We ran r2SCAN on AlPtSi (space group F$\bar{4}$3m) and found that its width of the clear window above the lowest plasmon is 0.00 eV, its width of the hyperbolic range of photon energy is 0.00 eV, its chroma C* is 43, its lightness L* is 70, its redness a* is 33 and its yellowness b* is 27.
When BaPtSb (space group P-6m2) is calculated with r2SCAN+rVV10, the width of the clear window above the lowest plasmon is 0.00 eV, the width of the hyperbolic range of photon energy is 0.32 eV, the chroma C* is 15, the lightness L* is 76, the redness a* is -3 and the yellowness b* is 15.
When Nb$_3$S$_6$Tl$_2$ (space group R32) is calculated with r2SCAN+rVV10, the width of the clear window above the lowest plasmon is 0.48 eV, the width of the hyperbolic range of photon energy is 0.30 eV, the chroma C* is 7, the lightness L* is 63, the redness a* is -3 and the yellowness b* is -7.
When FISbSeSr (space group P4/nmm) is calculated with r2SCAN, the width of the clear window above the lowest plasmon is 0.00 eV, the width of the hyperbolic range of photon energy is 1.48 eV, the chroma C* is 16, the lightness L* is 84, the redness a* is -4 and the yellowness b* is 16.
When CaY3Te4 (space group Pm-3m) is calculated with r2SCAN, the width of the clear window above the lowest plasmon is 0.00 eV, the width of the hyperbolic range of photon energy is 0.00 eV, the chroma C* is 40, the lightness L* is 37, the redness a* is 35 and the yellowness b* is -19.
When AuC$_4$Rb (space group R$\bar{3}$m) is calculated with r2SCAN+rVV10, the width of the clear window above the lowest plasmon is 0.40 eV, the width of the hyperbolic range of photon energy is 1.10 eV, the chroma C* is 10, the lightness L* is 54, the redness a* is -9 and the yellowness b* is -4.
When KBa(BH4)2 (space group R-3m) is calculated with r2SCAN+rVV10, the width of the clear window above the lowest plasmon is 4.55 eV, the width of the hyperbolic range of photon energy is 0.43 eV, the chroma C* is 51, the lightness L* is 57, the redness a* is 14 and the yellowness b* is 49.
When AgAlCl$_5$ (space group I$\bar{4}$) is calculated with r2SCAN+rVV10, the width of the clear window above the lowest plasmon is 3.43 eV, the width of the hyperbolic range of photon energy is 1.03 eV, the chroma C* is 38, the lightness L* is 50, the redness a* is 13 and the yellowness b* is 36.